Li2RuCdH6 (Cm) | r²SCAN shifted to the HSE06 gap | E$_{onset}$ (direct absorption, α = 1/μm): 4.35 eV | calculated absorption threshold measured from the band-gap energy: 0.56 eV | E$_{onset}$ (direct absorption, α = 10/μm): 5.00 eV | optical absorption coefficient for vertical transitions at a wavelength of 589 nm: 0.00 per μm | ideal solar cell efficiency for a 0.5 μm thick absorber with direct absorption only: 0.0 %
Ba$_{4}$Te$_{3}$Br$_{2}$ (C2/m, no. 12) | r²SCAN+rVV10 shifted to the HSE06 gap | E$_{onset}$ (direct absorption, α = 1/μm): 3.08 eV | calculated absorption threshold measured from the band-gap energy: 0.21 eV | E$_{onset}$ (direct absorption, α = 10/μm): 3.51 eV | optical absorption coefficient for vertical transitions at a wavelength of 589 nm: 0.00 per μm | ideal solar cell efficiency for a 0.5 μm thick absorber with direct absorption only: 3.4 %
C$_{10}$H$_{10}$O$_{4}$ (P2$_{1}$/c, no. 14) | r²SCAN+rVV10 shifted to the HSE06 gap | E$_{onset}$ (direct absorption, α = 1/μm): 5.48 eV | calculated absorption threshold measured from the band-gap energy: 0.04 eV | E$_{onset}$ (direct absorption, α = 10/μm): 5.67 eV | optical absorption coefficient for vertical transitions at a wavelength of 589 nm: 0.00 per μm | ideal solar cell efficiency for a 0.5 μm thick absorber with direct absorption only: 0.0 %
Gd$_{5}$Y$_{11}$O$_{24}$ (P1, no. 1) | r²SCAN shifted to the HSE06 gap | E$_{onset}$ (direct absorption, α = 1/μm): 5.55 eV | calculated absorption threshold measured from the band-gap energy: 0.12 eV | E$_{onset}$ (direct absorption, α = 10/μm): 6.31 eV | optical absorption coefficient for vertical transitions at a wavelength of 589 nm: 0.00 per μm | ideal solar cell efficiency for a 0.5 μm thick absorber with direct absorption only: 0.0 %
CsPbScI$_{6}$ (P312, no. 149) | r²SCAN shifted to the HSE06 gap + spin-orbit coupling | E$_{onset}$ (direct absorption, α = 1/μm): 3.14 eV | calculated absorption threshold measured from the band-gap energy: 0.02 eV | E$_{onset}$ (direct absorption, α = 10/μm): 3.16 eV | optical absorption coefficient for vertical transitions at a wavelength of 589 nm: 0.00 per μm | ideal solar cell efficiency for a 0.5 μm thick absorber with direct absorption only: 3.2 %
Fr$_{2}$SeBr$_{4}$Cl$_{2}$ (I4/mmm, no. 139) | r²SCAN+rVV10 shifted to the HSE06 gap | E$_{onset}$ (direct absorption, α = 1/μm): 2.96 eV | calculated absorption threshold measured from the band-gap energy: 0.36 eV | E$_{onset}$ (direct absorption, α = 10/μm): 3.06 eV | optical absorption coefficient for vertical transitions at a wavelength of 589 nm: 0.00 per μm | ideal solar cell efficiency for a 0.5 μm thick absorber with direct absorption only: 4.3 %
ZnTeO$_{4}$ (P2/c, no. 13) | r²SCAN shifted to the HSE06 gap | E$_{onset}$ (direct absorption, α = 1/μm): 3.27 eV | calculated absorption threshold measured from the band-gap energy: 0.56 eV | E$_{onset}$ (direct absorption, α = 10/μm): 4.22 eV | optical absorption coefficient for vertical transitions at a wavelength of 589 nm: 0.00 per μm | ideal solar cell efficiency for a 0.5 μm thick absorber with direct absorption only: 2.1 %
FeSb$_{2}$F$_{8}$ (P-1, no. 2) | r²SCAN+U+rVV10 shifted to the HSE06 gap | E$_{onset}$ (direct absorption, α = 1/μm): 5.54 eV | calculated absorption threshold measured from the band-gap energy: 1.62 eV | E$_{onset}$ (direct absorption, α = 10/μm): 5.62 eV | optical absorption coefficient for vertical transitions at a wavelength of 589 nm: 0.00 per μm | ideal solar cell efficiency for a 0.5 μm thick absorber with direct absorption only: 0.0 %
C$_{20}$H$_{18}$N$_{4}$O$_{4}$ (P-1, no. 2) | r²SCAN+rVV10 shifted to the HSE06 gap | E$_{onset}$ (direct absorption, α = 1/μm): 3.57 eV | calculated absorption threshold measured from the band-gap energy: 0.18 eV | E$_{onset}$ (direct absorption, α = 10/μm): 3.57 eV | optical absorption coefficient for vertical transitions at a wavelength of 589 nm: 0.00 per μm | ideal solar cell efficiency for a 0.5 μm thick absorber with direct absorption only: 1.0 %
K3Zn2F7 (I4/mmm) | r²SCAN shifted to the HSE06 gap | E$_{onset}$ (direct absorption, α = 1/μm): 8.25 eV | calculated absorption threshold measured from the band-gap energy: 1.62 eV | E$_{onset}$ (direct absorption, α = 10/μm): 8.61 eV | optical absorption coefficient for vertical transitions at a wavelength of 589 nm: 0.00 per μm | ideal solar cell efficiency for a 0.5 μm thick absorber with direct absorption only: 0.0 %
orthorhombic lead magnesium tungstate | r²SCAN shifted to the HSE06 gap | E$_{onset}$ (direct absorption, α = 1/μm): 3.94 eV | calculated absorption threshold measured from the band-gap energy: 0.48 eV | E$_{onset}$ (direct absorption, α = 10/μm): 4.34 eV | optical absorption coefficient for vertical transitions at a wavelength of 589 nm: 0.00 per μm | ideal solar cell efficiency for a 0.5 μm thick absorber with direct absorption only: 0.2 %
Y2CuO4 (I4/mmm) | r²SCAN shifted to the HSE06 gap | E$_{onset}$ (direct absorption, α = 1/μm): 3.38 eV | calculated absorption threshold measured from the band-gap energy: 0.80 eV | E$_{onset}$ (direct absorption, α = 10/μm): 3.40 eV | optical absorption coefficient for vertical transitions at a wavelength of 589 nm: 0.00 per μm | ideal solar cell efficiency for a 0.5 μm thick absorber with direct absorption only: 1.4 %
Fr$_{2}$ThO$_{3}$ (C2/m, no. 12) | r²SCAN shifted to the HSE06 gap | E$_{onset}$ (direct absorption, α = 1/μm): 4.11 eV | calculated absorption threshold measured from the band-gap energy: 0.37 eV | E$_{onset}$ (direct absorption, α = 10/μm): 5.29 eV | optical absorption coefficient for vertical transitions at a wavelength of 589 nm: 0.00 per μm | ideal solar cell efficiency for a 0.5 μm thick absorber with direct absorption only: 0.1 %
Na$_{6}$CoS$_{4}$ (P6$_{3}$mc, no. 186) | r²SCAN shifted to the HSE06 gap | E$_{onset}$ (direct absorption, α = 1/μm): 3.31 eV | calculated absorption threshold measured from the band-gap energy: 0.06 eV | E$_{onset}$ (direct absorption, α = 10/μm): 3.49 eV | optical absorption coefficient for vertical transitions at a wavelength of 589 nm: 0.00 per μm | ideal solar cell efficiency for a 0.5 μm thick absorber with direct absorption only: 2.2 %
CsAsCl$_{4}$ (P2$_{1}$, no. 4) | r²SCAN+rVV10 shifted to the HSE06 gap | E$_{onset}$ (direct absorption, α = 1/μm): 3.74 eV | calculated absorption threshold measured from the band-gap energy: 0.01 eV | E$_{onset}$ (direct absorption, α = 10/μm): 3.74 eV | optical absorption coefficient for vertical transitions at a wavelength of 589 nm: 0.00 per μm | ideal solar cell efficiency for a 0.5 μm thick absorber with direct absorption only: 0.4 %
CsAgBe$_{2}$F$_{6}$ (C2/c, no. 15) | r²SCAN shifted to the HSE06 gap | E$_{onset}$ (direct absorption, α = 1/μm): 6.98 eV | calculated absorption threshold measured from the band-gap energy: 1.59 eV | E$_{onset}$ (direct absorption, α = 10/μm): 8.47 eV | optical absorption coefficient for vertical transitions at a wavelength of 589 nm: 0.00 per μm | ideal solar cell efficiency for a 0.5 μm thick absorber with direct absorption only: 0.0 %